SrPbSiO4 (P212121)
functional: r²SCAN
static permittivity: 17

cubic AsB
functional: HSE06+D3
static permittivity: 9

BrCaCl₅MgTl₂ (P1), at 4 GPa
functional: GGA-PBEsol
static permittivity: 13

olivine S₄Tm₂Zn
functional: r²SCAN
static permittivity: 13

CsAcS₂ (cesium actinium sulfide) (R3̄m)
functional: r2SCAN+D3(BJ)-ATM
static permittivity: 11

CaHfO₃ (calcium hafnium oxide) (R3̄)
functional: r²SCAN
static permittivity: 13

Br₂Ca₃ClSb (P4/mmm)
functional: r2SCAN+D3(BJ)
static permittivity: 14

Ruddlesden-Popper Ba₂O₄Sn, -0.8% biaxial strain in the (001) plane
functional: r²SCAN
static permittivity: 17

Sr₃NiPtO₆ (strontium nickel platinum oxide) (R3̄c)
functional: r2SCAN+U and HSE06
static permittivity: 13

F₂HK (R3̄m)
functional: r²SCAN
static permittivity: 5

BaSr2Te3 (P-3m1)
functional: r2SCAN and r2SCAN+rVV10
static permittivity: 11

Ba₂CaWO₆ (barium calcium tungsten oxide) (C2/m)
functional: r²SCAN
static permittivity: 26

F₆SbTl (R3̄m), +3% shear strain between [1-100] and [11-20]
functional: r²SCAN
static permittivity: 9

BaIn2Se4 (I422)
functional: GGA-PBEsol
static permittivity: 12

FeO₅PZn (Cc)
functional: r2SCAN+U and HSE06
static permittivity: 16

MgZnS2 (P3m1)
functional: r²SCAN
static permittivity: 8

AlBCaO₄ (Ccc2)
functional: r²SCAN
static permittivity: 6